DFT results

CaYAgTe₃ [No. 11]
functional: r2SCAN+rVV10
electrons per atom (filled shells, Ag 4d): 9.9
band centre from the valence band top (filled shells, Ag 4d): -4.45 eV
electrons per atom (filled shells, Y 4d): 1.9
electrons per atom (filled shells, Te 5s): 1.8
band centre from the valence band top (filled shells, Te 5s): -10.89 eV
electrons per atom (filled shells, Te 5p): 4.9

BaCu₂(PO₄)₂ [No. 2]
functional: r2SCAN+U
electrons per atom (filled shells, O 2p): 5.1
band centre from the valence band top (filled shells, O 2p): -2.94 eV